Calculated properties

Compound; Space group; System; Method; Perpendicular strain ε_⊥ along the (0001) normal [%]
4Ha-tantalum(IV) selenide; -; (0001) plane strained biaxially by +4.5%; r²SCAN+D3(BJ); -2.317
trigonal sodium hafnium nitride (NaHf2N3); P-3m1, trigonal; (0001) plane strained biaxially by +0.5%; HSE; -0.167
rhombohedral ordered In0.4Al0.6As0.6P0.4; R3m, rhombohedral; (0001) plane strained biaxially by -0.5%; r²SCAN; 0.265
rhombohedral PbBrI; R-3m, rhombohedral; (0001) plane strained biaxially by -1%; HSE06+D3; 1.130
rhombohedral intermetallic BaPdCuGa; R3m, rhombohedral; (0001) plane strained biaxially by -1.5%; r²SCAN; 0.975
hexagonal intermetallic Y3Pd2In3; P-62m, hexagonal; (0001) plane strained biaxially by -0.8%; r²SCAN; 0.902
rhombohedral intermetallic W6Ni7; R-3m, rhombohedral; (0001) plane strained biaxially by +1.5%; r²SCAN; -0.981
rhombohedral ordered TlGaSe1.5Te0.5; R3m, rhombohedral; (0001) plane strained biaxially by +0.8%; r²SCAN+D3(BJ); -0.614